Simulation summary

In9Sc in C2/m | r²SCAN | cell volume V: 500.6 Å³ | number of atoms in the cell: 20